DFT results

Compound  Space group  Method  Remark  Result  experimental value
triclinic CrTi₇(CO₃)₁₆  P1̄, #2  r2SCAN  the magnetic order is undecided  largest local moment 1.75 μ_B; saturation magnetization 0.03 T; FM stabilisation energy against the most favourable competing order 0.0 meV per magnetic atom  -
orthorhombic NiTiSiO₅  Pnma, #62  r²SCAN+U  -  largest local moment 1.70 μ_B; saturation magnetization 0.00 T; FM stabilisation energy against the most favourable competing order -2 meV per magnetic atom  -
monoclinic Li₃MgNi₃RuO₈  P2, #3  r²SCAN+U  -  largest local moment 1.67 μ_B; saturation magnetization 0.00 T; FM stabilisation energy against the most favourable competing order -48 meV per magnetic atom  -
orthorhombic WCo₆Pt  Amm2, #38  r2SCAN  -  largest local moment 1.79 μ_B; saturation magnetization 0.00 T; absolute spin polarisation at the Fermi level 0.00 %; FM stabilisation energy against the most favourable competing order -6 meV per magnetic atom  -
tetragonal Ca₈Pa₇TeF₄₈  I4mm, #107  r2SCAN  the magnetic order is undecided  largest local moment 0.82 μ_B; saturation magnetization 0.06 T  -
triclinic BaSr₅As₃  P1, #1  r2SCAN  the magnetic order is undecided  largest local moment 0.10 μ_B; saturation magnetization 0.02 T  -
hexagonal CoPd₆PtSi₄  P6̄2m, #189  r2SCAN  the magnetic order is undecided  largest local moment 1.63 μ_B; absolute spin polarisation at the Fermi level 5 %; FM stabilisation energy against the most favourable competing order -19 meV per magnetic atom  -
ZrTiVMn3  P-3m1  r2SCAN  -  largest local moment 2.67 μ_B; saturation magnetization 0.43 T; absolute spin polarisation at the Fermi level 14 %  -
orthorhombic Ti₆InSb  Amm2, #38  r2SCAN  -  largest local moment 0.94 μ_B; saturation magnetization 0.00 T; absolute spin polarisation at the Fermi level 0.00 %; FM stabilisation energy against the most favourable competing order -35 meV per magnetic atom  -
HfV2O6  P42/mnm  r²SCAN+U  -  largest local moment 0.84 μ_B; saturation magnetization 0.24 T; FM stabilisation energy against the most favourable competing order 11 meV per magnetic atom  -
monoclinic calcium ferrite (CaFe₂O₄)  P2₁, #4  HSE06  -  largest local moment 3.72 μ_B; saturation magnetization 0.00 T; FM stabilisation energy against the most favourable competing order -277 meV per magnetic atom  CaFe2O4 (Pnma): ordered moment 4 μB (for Fe, 4.2 K)
monoclinic Ti₈Pb₃O₄  C2/m, #12  r2SCAN  -  largest local moment 0.09 μ_B; saturation magnetization 0.04 T; absolute spin polarisation at the Fermi level 8 %  -